Calculated properties

Crystal & Space group & Theory & Result \\
\hline
RbCuCdI$_{6}$ & P2 & an independent-particle absorption spectrum (r²SCAN+rVV10, shifted to HSE06's gap) & birefringence Δn at 589 nm 0.789; calculated optical absorption edge minus bandgap 0.05 eV \\
Cs$_{2}$Te$_{3}$ & Immm & an independent-particle absorption spectrum (r²SCAN+rVV10, shifted to HSE06's gap) & birefringence Δn at 589 nm 4.385; calculated optical absorption edge minus bandgap 0.74 eV \\
Sr$_{4}$Al$_{6}$O$_{11}$Te & Cm & an independent-particle absorption spectrum (r²SCAN, shifted to HSE06's gap) & birefringence Δn at 589 nm 0.025; refractive index at 589 nm 1.84; calculated optical absorption edge minus bandgap 0.36 eV \\
BaSn$_{2}$S$_{5}$ & Pccn & an independent-particle absorption spectrum (r²SCAN+rVV10, shifted to HSE06's gap) & birefringence Δn at 589 nm 0.116; refractive index at 589 nm 2.72; calculated optical absorption edge minus bandgap 0.25 eV \\
KInBr$_{2}$ & R$\bar{3}$m & an independent-particle absorption spectrum (r²SCAN+rVV10, shifted to HSE06's gap) & birefringence Δn at 589 nm 0.016; refractive index at 589 nm 2.03; calculated optical absorption edge minus bandgap 0.08 eV \\
Hg3TiMoO2F8 & P-1 & an independent-particle absorption spectrum (r²SCAN, shifted to HSE06's gap) & birefringence Δn at 589 nm 0.653; refractive index at 589 nm 2.15; calculated optical absorption edge minus bandgap 0.04 eV \\
TiGe2N4 & R-3 & an independent-particle absorption spectrum (r²SCAN, shifted to HSE06's gap) & birefringence Δn at 589 nm 0.019; refractive index at 589 nm 2.37; calculated optical absorption edge minus bandgap 0.60 eV \\
TiO(SeO$_{4}$) & Pnma & an independent-particle absorption spectrum (r²SCAN, shifted to HSE06's gap) & birefringence Δn at 589 nm 0.201; refractive index at 589 nm 1.96; calculated optical absorption edge minus bandgap 0.00 eV \\